Simulation summary

SnNiAc2O6 [P2_1/c, monoclinic] was studied in r2SCAN+U, where its unit cell volume equals 270.0 Å³, its number of formula units Z equals 2 and its volume per atom equals 13.50 Å³. Within r2SCAN, CuYAs2 [P4/nmm, tetragonal] is found to have a unit cell volume of 149.8 Å³ and a number of formula units Z of 2. Within r2SCAN+D4, WO3 [P6_3, hexagonal] is found to have a unit cell volume of 95.20 Å³ and a number of formula units Z of 2. CuTiF4 [P21/c] was studied in r2SCAN+rVV10, where its unit cell volume equals 148.3 Å³, its number of atoms in the cell equals 12 and its volume per atom equals 12.36 Å³. Within r2SCAN, SnZnCu2S2Se2 [C2, monoclinic] is found to have a unit cell volume (Z = 2) of 342.3 Å³ and a volume per atom of 21.39 Å³. Within PET-OMat-S (machine-learned potential), ThCaLi2Te4 [P2/m, monoclinic] is found to have a unit cell volume of 242.9 Å³, a number of formula units Z of 1 and a volume per atom of 30.36 Å³. AgCuHgGeSe4 [C2] was studied in PET-OMat-S (machine-learned potential), where its unit cell volume (16 atoms) equals 410.8 Å³. Within r2SCAN, Fe2LiCs2S4 [C2, monoclinic] is found to have a unit cell volume of 462.6 Å³ and a number of formula units Z of 2. Within r2SCAN, AlAgTi [P3m1, trigonal] is found to have a unit cell volume (3 atoms) of 49.78 Å³. Within r2SCAN, Ti8LaCa6LiO24 [Pm, monoclinic] is found to have a unit cell volume (40 atoms) of 450.0 Å³. Ga2CuSiN4 [P-6m2, hexagonal] was studied in PET-MAD-S 1.6 (machine-learned potential), where its unit cell volume equals 82.63 Å³ and its number of formula units Z equals 1. Within LDA, Ge2Ga2S5 [P-3m1, trigonal] is found to have a unit cell volume (Z = 1) of 165.6 Å³ and a volume per atom of 18.40 Å³. AlPt12Sc3 [P4/mmm, tetragonal] was studied in r2SCAN, where its unit cell volume (16 atoms) equals 247.7 Å³. CdTe [P63/mmc] was studied in MACE-MPA-0 (machine-learned potential), where its unit cell volume (Z = 2) equals 116.2 Å³. InCuCa2 [P2_1/m, monoclinic] was studied in r2SCAN, where its unit cell volume equals 637.7 Å³ and its number of atoms in the cell equals 24. Within r2SCAN, Ru4Ti3Si [R-3m, rhombohedral] is found to have a unit cell volume (hexagonal axes, 24 atoms) of 332.6 Å³. FeZnO2 [P4/mmm, tetragonal] was studied in PBE, where its unit cell volume (Z = 1) equals 41.82 Å³ and its volume per atom equals 10.46 Å³. Within r2SCAN, PbCu2Y2 [Cmmm, orthorhombic] is found to have a unit cell volume (Z = 2) of 218.3 Å³. Al [P6/mmm, hexagonal] was studied in r2SCAN, where its unit cell volume (3 atoms) equals 49.27 Å³ and its volume per atom equals 16.42 Å³. PaYAs2 [P6_3/mmc, hexagonal] was studied in r2SCAN, where its unit cell volume equals 195.1 Å³ and its number of atoms in the cell equals 8. Within r2SCAN, GaAuTi [P6_3/mmc, hexagonal] is found to have a unit cell volume of 98.58 Å³ and a number of formula units Z of 2. Within PBEsol, NiCoScGe2 [I-4m2, tetragonal] is found to have a unit cell volume of 145.0 Å³ and a number of formula units Z of 2. Within PET-OMat-S (machine-learned potential), Pd2Mg2Ca [I4/mmm, tetragonal] is found to have a unit cell volume (10 atoms) of 214.0 Å³. chalcopyrite MgSiAs2 [I-42d] was studied in r2SCAN+rVV10, where its unit cell volume equals 371.2 Å³ and its number of formula units Z equals 4. Within r2SCAN, Pd3EuO4 [Pm-3n, cubic] is found to have a unit cell volume (16 atoms) of 199.5 Å³. Sn3AgAu3 [R-3, rhombohedral] was studied in PBEsol, where its unit cell volume (hexagonal axes) equals 963.6 Å³, its number of atoms in the cell equals 42 and its volume per atom equals 22.94 Å³. Zn4Pt3Ni [I4/mmm, tetragonal] was studied in r2SCAN, where its unit cell volume equals 217.4 Å³, its number of atoms in the cell equals 16 and its volume per atom equals 13.59 Å³. Nb6NaGe6Sb6 [P4/nmm, tetragonal] was studied in r2SCAN+rVV10, where its unit cell volume (38 atoms) equals 745.2 Å³. D03 Mn3Ge was studied in PBEsol (remark: doubtful), where its unit cell volume (16 atoms) equals 182.5 Å³. ZnSrCl4 [I4_1/a, tetragonal] was studied in r2SCAN, where its unit cell volume equals 609.1 Å³ and its number of atoms in the cell equals 24. CoFe3Si4 [P1, triclinic] was studied in r2SCAN, where its unit cell volume equals 259.4 Å³, its number of formula units Z equals 3 and its volume per atom equals 10.81 Å³. PdFe [Pm-3m, cubic] was studied in EAM (force field) (remark: not the ground state), where its unit cell volume (Z = 1) equals 26.29 Å³ and its volume per atom equals 13.15 Å³.